Computed values

[PBEsol, harmonic] fcc Au: PBEsol vibrational entropy S_vib at 298 K = 48.2 J/(mol K); vs lab value: standard entropy 11.32 cal/(mol K) (fcc)